r2SCAN+rVV10 predicts that CdSe in R3m (at 300 K) has a lattice contribution to the thermal conductivity along a within one grain of size 100 nm of 2.9 W m-1 K-1, a lattice thermal conductivity along the b axis within a single 100 nm grain of 2.9 W m-1 K-1 and a κL along c in a single 100 nm grain of 2.7 W m-1 K-1.

r2SCAN+rVV10 predicts that Hf2TeS6 in C2/m (at 300 K) has a lattice contribution to the thermal conductivity along a within one grain of size 100 nm of 1.8 W m-1 K-1, a lattice thermal conductivity along the b axis within a single 100 nm grain of 4.0 W m-1 K-1 and a κL along c in a single 100 nm grain of 1.5 W m-1 K-1.

r2SCAN+U predicts that Ca2Co3O8 in P-1, triclinic (at 300 K) has a lattice contribution to the thermal conductivity along a within one grain of size 100 nm of 12 W m-1 K-1, a lattice thermal conductivity along the b axis within a single 100 nm grain of 12 W m-1 K-1 and a κL along c in a single 100 nm grain of 8.2 W m-1 K-1.

r2SCAN+rVV10 predicts that Gd2GeCl2 in P-3m1 (at 600 K) has a lattice contribution to the thermal conductivity along a within one grain of size 100 nm of 3.1 W m-1 K-1, a lattice thermal conductivity along the b axis within a single 100 nm grain of 3.1 W m-1 K-1 and a κL along c in a single 100 nm grain of 0.36 W m-1 K-1.

r2SCAN+U predicts that HfVO4 in C2/m, monoclinic (at 300 K) has a lattice contribution to the thermal conductivity along a within one grain of size 100 nm of 4.3 W m-1 K-1, a lattice thermal conductivity along the b axis within a single 100 nm grain of 6.6 W m-1 K-1 and a κL along c in a single 100 nm grain of 3.6 W m-1 K-1.

r2SCAN predicts that Zn2GeS4 in I-42m, tetragonal (at 300 K) has a lattice contribution to the thermal conductivity along a within one grain of size 100 nm of 4.1 W m-1 K-1, a lattice thermal conductivity along the b axis within a single 100 nm grain of 4.1 W m-1 K-1 and a κL along c in a single 100 nm grain of 7.2 W m-1 K-1.

r2SCAN+U predicts that BaLaBiNiO6 in P1 (at 300 K) has a lattice contribution to the thermal conductivity along a within one grain of size 100 nm of 1.9 W m-1 K-1, a lattice thermal conductivity along the b axis within a single 100 nm grain of 1.9 W m-1 K-1 and a κL along c in a single 100 nm grain of 2.0 W m-1 K-1.

r2SCAN predicts that Mg2Ge2As3P in C2, monoclinic (at 600 K) has a lattice contribution to the thermal conductivity along a within one grain of size 100 nm of 3.7 W m-1 K-1, a lattice thermal conductivity along the b axis within a single 100 nm grain of 3.5 W m-1 K-1 and a κL along c in a single 100 nm grain of 3.4 W m-1 K-1.

r2SCAN gives LiZnPO4 in Pna21 (at 300 K) a lattice contribution to the thermal conductivity along a within one grain of size 100 nm of 3.5 W m-1 K-1, a lattice thermal conductivity along the b axis within a single 100 nm grain of 4.5 W m-1 K-1 and a κL along c in a single 100 nm grain of 3.8 W m-1 K-1.

r2SCAN+U gives Co2GeO3 in P-1 (at 600 K) a lattice contribution to the thermal conductivity along a within one grain of size 100 nm of 2.1 W m-1 K-1, a lattice thermal conductivity along the b axis within a single 100 nm grain of 1.6 W m-1 K-1 and a κL along c in a single 100 nm grain of 2.2 W m-1 K-1.

r2SCAN gives Er2Si2O7 in P21/c (at 300 K) a lattice contribution to the thermal conductivity along a within one grain of size 100 nm of 3.8 W m-1 K-1, a lattice thermal conductivity along the b axis within a single 100 nm grain of 3.5 W m-1 K-1 and a κL along c in a single 100 nm grain of 3.9 W m-1 K-1.

r2SCAN gives CoAl2Cr3S8 in R3m, rhombohedral (at 600 K) a lattice contribution to the thermal conductivity along a within one grain of size 100 nm of 3.8 W m-1 K-1, a lattice thermal conductivity along the b axis within a single 100 nm grain of 3.8 W m-1 K-1 and a κL along c in a single 100 nm grain of 3.2 W m-1 K-1.

r2SCAN+rVV10 predicts that α-TiNBr in Pmmn, orthorhombic (at 300 K) has a lattice contribution to the thermal conductivity along a within one grain of size 100 nm of 11 W m-1 K-1, a lattice thermal conductivity along the b axis within a single 100 nm grain of 8.1 W m-1 K-1 and a κL along c in a single 100 nm grain of 0.63 W m-1 K-1.

r2SCAN gives CaMg2N2 in P-3m1, trigonal (at 300 K) a lattice contribution to the thermal conductivity along a within one grain of size 100 nm of 11 W m-1 K-1, a lattice thermal conductivity along the b axis within a single 100 nm grain of 11 W m-1 K-1 and a κL along c in a single 100 nm grain of 9.3 W m-1 K-1.

r2SCAN+U predicts that MgNi2O3 in P-3m1 (at 300 K) has a lattice contribution to the thermal conductivity along a within one grain of size 100 nm of 15 W m-1 K-1, a lattice thermal conductivity along the b axis within a single 100 nm grain of 15 W m-1 K-1 and a κL along c in a single 100 nm grain of 9.4 W m-1 K-1.

r2SCAN+rVV10 gives K6Na3AlSb4 in P63/mmc, hexagonal (at 300 K) a lattice contribution to the thermal conductivity along a within one grain of size 100 nm of 0.61 W m-1 K-1, a lattice thermal conductivity along the b axis within a single 100 nm grain of 0.61 W m-1 K-1 and a κL along c in a single 100 nm grain of 0.65 W m-1 K-1.

r2SCAN+rVV10 predicts that Mg2Sn2As3P in C2 (at 300 K) has a lattice contribution to the thermal conductivity along a within one grain of size 100 nm of 4.7 W m-1 K-1, a lattice thermal conductivity along the b axis within a single 100 nm grain of 4.5 W m-1 K-1 and a κL along c in a single 100 nm grain of 4.6 W m-1 K-1.

r2SCAN predicts that CaTm2S4 in Pnma, orthorhombic (at 600 K) has a lattice contribution to the thermal conductivity along a within one grain of size 100 nm of 1.1 W m-1 K-1, a lattice thermal conductivity along the b axis within a single 100 nm grain of 2.2 W m-1 K-1 and a κL along c in a single 100 nm grain of 0.97 W m-1 K-1.

r2SCAN predicts that CuPtTeO6 in C2/c, monoclinic (at 300 K) has a lattice contribution to the thermal conductivity along a within one grain of size 100 nm of 8.0 W m-1 K-1, a lattice thermal conductivity along the b axis within a single 100 nm grain of 8.6 W m-1 K-1 and a κL along c in a single 100 nm grain of 3.5 W m-1 K-1.

r2SCAN gives SmMnSbO in P4/nmm, tetragonal (at 600 K) a lattice contribution to the thermal conductivity along a within one grain of size 100 nm of 2.8 W m-1 K-1, a lattice thermal conductivity along the b axis within a single 100 nm grain of 2.8 W m-1 K-1 and a κL along c in a single 100 nm grain of 0.88 W m-1 K-1.

r2SCAN gives marcasite-type NiSe2 in Pnnm (at 300 K) a lattice contribution to the thermal conductivity along a within one grain of size 100 nm of 6.8 W m-1 K-1, a lattice thermal conductivity along the b axis within a single 100 nm grain of 7.3 W m-1 K-1 and a κL along c in a single 100 nm grain of 8.7 W m-1 K-1.

r2SCAN predicts that Ba2Pd(AsO4)2 in C2/m, monoclinic (at 300 K) has a lattice contribution to the thermal conductivity along a within one grain of size 100 nm of 1.7 W m-1 K-1, a lattice thermal conductivity along the b axis within a single 100 nm grain of 2.6 W m-1 K-1 and a κL along c in a single 100 nm grain of 1.8 W m-1 K-1.

r2SCAN+rVV10 gives Sn2P2Se6 in P21/c, monoclinic (at 300 K) a lattice contribution to the thermal conductivity along a within one grain of size 100 nm of 0.51 W m-1 K-1, a lattice thermal conductivity along the b axis within a single 100 nm grain of 0.35 W m-1 K-1 and a κL along c in a single 100 nm grain of 0.44 W m-1 K-1.

r2SCAN gives RbPt2S3 in R-3m, rhombohedral (at 300 K) a lattice contribution to the thermal conductivity along a within one grain of size 100 nm of 2.7 W m-1 K-1, a lattice thermal conductivity along the b axis within a single 100 nm grain of 2.7 W m-1 K-1 and a κL along c in a single 100 nm grain of 0.41 W m-1 K-1.